First-principles data

formula, space group, theory, lowest optical phonon at the zone centre (negative if imaginary) [cm⁻¹]
orthorhombic SnS2 (tin disulfide), "Pnnm, #58", PET-MAD-S 1.6 (machine-learned potential), -125.9